Calculated properties

r2SCAN+rVV10 shifted to the HSE06 gap predicts that C12H15N3O4 in P1 has a n(0) of 1.74, an optical dielectric constant of 3.02, a n(589 nm) of 1.79, a zero-frequency electronic birefringence Δn(0) of 0.411, a birefringence value (Δn) at λ = 589 nm of 0.482 and an Abbe's number of 20.
r2SCAN+U shifted to the HSE06 gap predicts that Fe8MnO16Zn3 in P-4m2 has a n(0) of 2.21, an optical dielectric constant of 4.89, a n(589 nm) of 2.36, a zero-frequency electronic birefringence Δn(0) of 0.012, a birefringence value (Δn) at λ = 589 nm of 0.020 and an optical absorption edge at 1 μm⁻¹ (direct transitions only) of 2.69 eV.
r2SCAN shifted to the HSE06 gap predicts that Br3Li13N10P4 in Fm-3m has a n(0) of 1.89, an optical dielectric constant of 3.59, a n(589 nm) of 1.92, an Abbe's number of 42, an optical absorption edge at 1 μm⁻¹ (direct transitions only) of 5.83 eV and a calculated excess of the optical onset over the energy gap of 1.09 eV.
r2SCAN+rVV10 shifted to the HSE06 gap gives AgIn5Te8 in C2 a n(0) of 3.02, an optical dielectric constant of 9.14, a n(589 nm) of 3.72, a zero-frequency electronic birefringence Δn(0) of 0.047, a birefringence value (Δn) at λ = 589 nm of 0.088 and an optical absorption edge at 1 μm⁻¹ (direct transitions only) of 1.53 eV.
r2SCAN+U shifted to the HSE06 gap gives gillespite-type CrO10Si4Sr a n(0) of 1.60, an optical dielectric constant of 2.56, a n(589 nm) of 1.62, a zero-frequency electronic birefringence Δn(0) of 0.008, a birefringence value (Δn) at λ = 589 nm of 0.011 and an Abbe's number of 60.
r2SCAN+U+rVV10 shifted to the HSE06 gap predicts that Cl6Cs2MnRb in I4/mmm has a n(0) of 1.73, an optical dielectric constant of 2.98, a n(589 nm) of 1.71, a zero-frequency electronic birefringence Δn(0) of 0.116, a birefringence value (Δn) at λ = 589 nm of 0.129 and an optical absorption edge at 1 μm⁻¹ (direct transitions only) of 1.77 eV.
r2SCAN+rVV10 shifted to the HSE06 gap predicts that CsDyS2 in R-3m has a n(0) of 2.17, an optical dielectric constant of 4.73, a n(589 nm) of 2.27, a zero-frequency electronic birefringence Δn(0) of 0.055, a birefringence value (Δn) at λ = 589 nm of 0.068 and an Abbe's number of 16.
r2SCAN+U shifted to the HSE06 gap predicts that Li3O8Ti2V2 in C2/m has a n(0) of 2.52, an optical dielectric constant of 6.37, a n(589 nm) of 2.53, a zero-frequency electronic birefringence Δn(0) of 0.434, a birefringence value (Δn) at λ = 589 nm of 0.208 and an optical absorption edge at 1 μm⁻¹ (direct transitions only) of 1.26 eV.
r2SCAN+U shifted to the HSE06 gap gives molybdenum trifluoride in Pm-3m a n(0) of 1.54, an optical dielectric constant of 2.38, a n(589 nm) of 1.56, an Abbe's number of 34, an optical absorption edge at 1 μm⁻¹ (direct transitions only) of 5.02 eV and a calculated excess of the optical onset over the energy gap of 0.96 eV.
r2SCAN shifted to the HSE06 gap predicts that F11NaPdZr2 in C2/m has a n(0) of 1.50, an optical dielectric constant of 2.26, a n(589 nm) of 1.52, a zero-frequency electronic birefringence Δn(0) of 0.029, a birefringence value (Δn) at λ = 589 nm of 0.031 and an Abbe's number of 57.
r2SCAN shifted to the HSE06 gap + SOC predicts that RbH2ICl8 in P-1 has a n(0) of 2.02, an optical dielectric constant of 4.07, a n(589 nm) of 2.20, a zero-frequency electronic birefringence Δn(0) of 0.054, a birefringence value (Δn) at λ = 589 nm of 0.067 and an Abbe's number of 5.0.
r2SCAN+U shifted to the HSE06 gap predicts that Mn4FeO8 in C2/m has a n(0) of 2.45, an optical dielectric constant of 6.00, a n(589 nm) of 3.18, a zero-frequency electronic birefringence Δn(0) of 0.432, a birefringence value (Δn) at λ = 589 nm of 1.178 and an optical absorption edge at 1 μm⁻¹ (direct transitions only) of 1.93 eV.
r2SCAN+rVV10 shifted to the HSE06 gap gives Rb3Ce2InSe6 in C2/m a n(0) of 2.14, an optical dielectric constant of 4.58, a n(589 nm) of 2.23, a zero-frequency electronic birefringence Δn(0) of 0.113, a birefringence value (Δn) at λ = 589 nm of 0.146 and an optical absorption edge at 1 μm⁻¹ (direct transitions only) of 3.93 eV.
r2SCAN+rVV10 shifted to the HSE06 gap predicts that C24H14F12N4O8Rh2 in P-1 has a n(0) of 2.09, an optical dielectric constant of 4.39, a zero-frequency electronic birefringence Δn(0) of 1.240, a birefringence value (Δn) at λ = 589 nm of 1.902 and an optical absorption edge at 1 μm⁻¹ (direct transitions only) of 1.46 eV.
r2SCAN shifted to the HSE06 gap predicts that ordered Na0.5Li0.5YS2 in Imma has a n(0) of 2.25, an optical dielectric constant of 5.05, a n(589 nm) of 2.35, a zero-frequency electronic birefringence Δn(0) of 0.002, a birefringence value (Δn) at λ = 589 nm of 0.002 and an Abbe's number of 15.
r2SCAN shifted to the HSE06 gap gives BaIn2La2O7 in P4_2/mnm a n(0) of 2.02, an optical dielectric constant of 4.07, a n(589 nm) of 2.06, a zero-frequency electronic birefringence Δn(0) of 0.010, a birefringence value (Δn) at λ = 589 nm of 0.010 and an Abbe's number of 33.
r2SCAN shifted to the HSE06 gap predicts that CeOF2 in P4/mmm has a n(0) of 1.65, an optical dielectric constant of 2.72, a n(589 nm) of 1.69, a zero-frequency electronic birefringence Δn(0) of 0.461, a birefringence value (Δn) at λ = 589 nm of 0.512 and an Abbe's number of 25.
r2SCAN+rVV10 shifted to the HSE06 gap predicts that As2Se3 in P21/m has a n(0) of 4.57, an optical dielectric constant of 20.9, a n(589 nm) of 5.47, a zero-frequency electronic birefringence Δn(0) of 0.592, a birefringence value (Δn) at λ = 589 nm of 0.483 and an optical absorption edge at 1 μm⁻¹ (direct transitions only) of 1.18 eV. Experiment gives As2Se3 (amorphous) a refractive index of 2.7 (approximate linear index). Experiment gives As2Se3 (phase not stated) an electronic permittivity of 10.5 (along a, 300 K).
r2SCAN+U shifted to the HSE06 gap predicts that ZnMn2GaO6 in P1 has a n(0) of 2.50, an optical dielectric constant of 6.25, a n(589 nm) of 2.78, a zero-frequency electronic birefringence Δn(0) of 0.056, a birefringence value (Δn) at λ = 589 nm of 0.463 and an optical absorption edge at 1 μm⁻¹ (direct transitions only) of 1.65 eV.
r2SCAN+U+rVV10 shifted to the HSE06 gap gives CuFeIBr3 in P1 a n(0) of 2.30, an optical dielectric constant of 5.30, a n(589 nm) of 3.58, a zero-frequency electronic birefringence Δn(0) of 0.167, a birefringence value (Δn) at λ = 589 nm of 0.684 and an optical absorption edge at 1 μm⁻¹ (direct transitions only) of 2.00 eV.
r2SCAN+rVV10 shifted to the HSE06 gap gives Br2Mn2Se in R-3m a n(0) of 2.23, an optical dielectric constant of 4.96, a n(589 nm) of 2.32, a zero-frequency electronic birefringence Δn(0) of 0.069, a birefringence value (Δn) at λ = 589 nm of 0.092 and an Abbe's number of 18. When Br2Mn2Se (high-temperature phase) is measured, the refractive index is 1.68 (at 589 nm, brownish form after heating to 100 C).
r2SCAN shifted to the HSE06 gap predicts that CuSbOS in P4/nmm has a n(0) of 3.35, an optical dielectric constant of 11.2, a n(589 nm) of 4.32, a zero-frequency electronic birefringence Δn(0) of 0.156, a birefringence value (Δn) at λ = 589 nm of 0.022 and an optical absorption edge at 1 μm⁻¹ (direct transitions only) of 1.54 eV.
r2SCAN+rVV10 shifted to the HSE06 gap gives ErK4S8Tb3 in R-3m a n(0) of 2.16, an optical dielectric constant of 4.68, a n(589 nm) of 2.26, a zero-frequency electronic birefringence Δn(0) of 0.105, a birefringence value (Δn) at λ = 589 nm of 0.133 and an Abbe's number of 15.
r2SCAN shifted to the HSE06 gap + SOC gives LiMgPo2Rb in I-4m2 a n(0) of 2.46, an optical dielectric constant of 6.04, a n(589 nm) of 2.74, a zero-frequency electronic birefringence Δn(0) of 0.021, a birefringence value (Δn) at λ = 589 nm of 0.010 and an optical absorption edge at 1 μm⁻¹ (direct transitions only) of 1.55 eV.